First-principles data

tetragonal Lu2NiGa (#123) by PBEsol+DMFT => Sommerfeld coefficient γ 6.180 mJ/(mol K²)
orthorhombic WMoO5 (#38), P = 2 GPa by PBEsol+DMFT => Sommerfeld coefficient γ 8.785 mJ/(mol K²)
orthorhombic Cu2SnP (#59) by r2SCAN => formation energy relative to the convex hull 110 meV per atom, E_coh per atom 3.59 eV atom⁻¹, density of states at the Fermi level 0.42 per eV per atom, band-structure Sommerfeld coefficient γ_band 3.96 mJ/(mol K²), density ρ 7.05 g/cm^3, ΔHf (incl. SOC) 0.019 eV atom⁻¹
orthorhombic Sc3OS (#63) by r2SCAN => formation energy relative to the convex hull 77 meV per atom, E_coh per atom 5.63 eV atom⁻¹, density of states at the Fermi level 0.42 per eV per atom, band-structure Sommerfeld coefficient γ_band 4.95 mJ/(mol K²), density ρ 3.70 g/cm^3
orthorhombic Sc4HfSb5 (#71) by r2SCAN+rVV10 => formation energy relative to the convex hull 19 meV per atom, E_coh per atom 4.77 eV atom⁻¹, density of states at the Fermi level 0.25 per eV per atom, band-structure Sommerfeld coefficient γ_band 5.8 mJ/(mol K²), density ρ 6.47 g/cm^3, ΔHf (incl. SOC) -1.017 eV atom⁻¹
rhombohedral LaNi2Cu (#166) by r2SCAN => formation energy relative to the convex hull 14 meV per atom, E_coh per atom 4.51 eV atom⁻¹, density of states at the Fermi level 0.63 per eV per atom, band-structure Sommerfeld coefficient γ_band 5.92 mJ/(mol K²), density ρ 7.60 g/cm^3
orthorhombic La3Zn2Ge3 (#63) by r2SCAN => formation energy relative to the convex hull 74 meV per atom, E_coh per atom 4.06 eV atom⁻¹, density of states at the Fermi level 0.22 per eV per atom, band-structure Sommerfeld coefficient γ_band 4.24 mJ/(mol K²), density ρ 6.70 g/cm^3
cubic Sc2NiPt (#225) by r2SCAN => formation energy relative to the convex hull 0.0 meV per atom, E_coh per atom 5.50 eV atom⁻¹, density of states at the Fermi level 0.61 per eV per atom, band-structure Sommerfeld coefficient γ_band 5.80 mJ/(mol K²), density ρ 8.53 g/cm^3, ΔHf (incl. SOC) -0.899 eV atom⁻¹
trigonal CaLaCu2Si2 (#164) by r2SCAN => formation energy relative to the convex hull 6 meV per atom, E_coh per atom 4.42 eV atom⁻¹, density of states at the Fermi level 0.34 per eV per atom, band-structure Sommerfeld coefficient γ_band 4.80 mJ/(mol K²), density ρ 4.84 g/cm^3
rhombohedral CoGeTe3 (#148) by r2SCAN+rVV10 => constant-volume heat capacity (Cv, 50 K) 44.5 J/(mol K), constant-volume heat capacity (Cv, 100 K) 85.0 J/(mol K), constant-volume heat capacity (Cv, 200 K) 111.5 J/(mol K), constant-volume heat capacity (Cv, 298 K) 118.5 J/(mol K), constant-volume heat capacity (Cv, 600 K) 123.0 J/(mol K), constant-volume heat capacity (Cv, 1000 K) 124.0 J/(mol K)
Ta2Nb3Mo (Cmmm) by r2SCAN => formation energy relative to the convex hull 42 meV per atom, E_coh per atom 6.84 eV atom⁻¹, density of states at the Fermi level 1.17 per eV per atom, band-structure Sommerfeld coefficient γ_band 16.56 mJ/(mol K²), density ρ 11.6 g/cm^3, ΔHf (incl. SOC) -0.039 eV atom⁻¹
rhombohedral Cs3Ag4Cl9 (#166) by r2SCAN+rVV10 => formation energy relative to the convex hull 21 meV per atom, E_coh per atom 3.00 eV atom⁻¹, density of states at the Fermi level 0.25 per eV per atom, band-structure Sommerfeld coefficient γ_band 9.6 mJ/(mol K²), density ρ 4.43 g/cm^3
orthorhombic Ca3YTe4 (#65) by r2SCAN+rVV10 => formation energy relative to the convex hull 21 meV per atom, E_coh per atom 4.44 eV atom⁻¹, density of states at the Fermi level 0.28 per eV per atom, band-structure Sommerfeld coefficient γ_band 5.28 mJ/(mol K²), density ρ 4.84 g/cm^3, ΔHf (incl. SOC) -1.809 eV atom⁻¹
hexagonal YMg6Zr (#187) by r2SCAN => formation energy relative to the convex hull 43 meV per atom, E_coh per atom 2.52 eV atom⁻¹, density of states at the Fermi level 0.59 per eV per atom, band-structure Sommerfeld coefficient γ_band 11.20 mJ/(mol K²), density ρ 2.91 g/cm^3
hexagonal CaCo3Rh3As4 (#187) by r2SCAN => formation energy relative to the convex hull 41 meV per atom, E_coh per atom 4.52 eV atom⁻¹, density of states at the Fermi level 0.41 per eV per atom, band-structure Sommerfeld coefficient γ_band 10.7 mJ/(mol K²), density ρ 8.55 g/cm^3
hexagonal Mg4IrPdSi2 (#187) by r2SCAN => formation energy relative to the convex hull 5 meV per atom, E_coh per atom 3.98 eV atom⁻¹, density of states at the Fermi level 0.16 per eV per atom, band-structure Sommerfeld coefficient γ_band 3.12 mJ/(mol K²), density ρ 5.58 g/cm^3, ΔHf (incl. SOC) -0.551 eV atom⁻¹
orthorhombic Ba2MnTe3 (#62) by r2SCAN+rVV10 => constant-volume heat capacity (Cv, 50 K) 85.2 J/(mol K), constant-volume heat capacity (Cv, 100 K) 125.4 J/(mol K), constant-volume heat capacity (Cv, 200 K) 142.8 J/(mol K), constant-volume heat capacity (Cv, 298 K) 146.4 J/(mol K), constant-volume heat capacity (Cv, 600 K) 148.8 J/(mol K), constant-volume heat capacity (Cv, 1000 K) 149.4 J/(mol K)
monoclinic Ta2WO7 (#14) by PET-MAD, harmonic, at constant volume, on a structure that the potential relaxed and DFT didn't => constant-volume heat capacity CV at 298 K (MLIP, harmonic approximation) 189 J/(mol K)
orthorhombic La2NiIr (#38) by r2SCAN => formation energy relative to the convex hull 27 meV per atom, E_coh per atom 5.46 eV atom⁻¹, density of states at the Fermi level 0.59 per eV per atom, band-structure Sommerfeld coefficient γ_band 5.56 mJ/(mol K²), density ρ 9.38 g/cm^3, ΔHf (incl. SOC) -0.531 eV atom⁻¹
orthorhombic Al2Se3 (#44) by r2SCAN+rVV10 => phonon entropy at 50 K 20.5 J/(mol K), phonon entropy at 100 K 55.5 J/(mol K), phonon entropy at 200 K 114.0 J/(mol K), phonon entropy at 298 K 156.5 J/(mol K), phonon entropy at 600 K 238.5 J/(mol K), phonon entropy at 1000 K 301.0 J/(mol K); vs measured: Al2Se3 (phase not stated): standard entropy 37 cal/(mol K) (298 K)
triclinic Ni7PdSi8 (#2) by r2SCAN => formation energy relative to the convex hull 21 meV per atom, E_coh per atom 5.09 eV atom⁻¹, density of states at the Fermi level 0.27 per eV per atom, band-structure Sommerfeld coefficient γ_band 10.1 mJ/(mol K²), density ρ 6.27 g/cm^3
orthorhombic Mg3S2Se (#71) by r2SCAN => lowest optical phonon frequency at Γ (imaginary shown as negative) 126.3 cm-1, orientation-averaged linear thermal expansion coefficient αL(300 K) 15.73 ×10⁻⁶ K⁻¹, average Grüneisen parameter at 300 K 1.740, heat capacity at constant pressure (300 K) 140.40 J/(mol K), entropy S at T = 298.15 K 165.90 J/(mol K)
hexagonal LaNi2Pt3 (#191) by r2SCAN => formation energy relative to the convex hull 0.0 meV per atom, E_coh per atom 5.76 eV atom⁻¹, density of states at the Fermi level 0.76 per eV per atom, band-structure Sommerfeld coefficient γ_band 10.74 mJ/(mol K²), density ρ 13.84 g/cm^3, ΔHf (incl. SOC) -0.704 eV atom⁻¹
orthorhombic Zr8Cr2FePt (#21) by PBEsol+DMFT => Sommerfeld coefficient γ 46.80 mJ/(mol K²)